{"compound": "Ta2O3(TeO3)2", "space_group": "P21/c", "system": "Cl on O's site, site 4e at 0.28 0.07 0.91, in the growth that favours it most", "method": "r²SCAN with HSE06 band edges", "remark": "further charges may be stable", "formation energy with Fermi level at valence band top (charge +1) [eV]": -1.96, "formation energy with Fermi level at valence band top (charge -1) [eV]": 5.58}
{"compound": "Zn8Se7S", "space_group": "F-43m", "system": "interstitial S, in the growth that favours it most", "method": "r²SCAN with HSE06 band edges", "formation energy with Fermi level at valence band top (charge +1) [eV]": 1.74, "formation energy with Fermi level at valence band top (charge 0) [eV]": 2.05, "formation energy with Fermi level at valence band top (charge -1) [eV]": 5.46, "formation energy with Fermi level at valence band top (charge -2) [eV]": 7.31}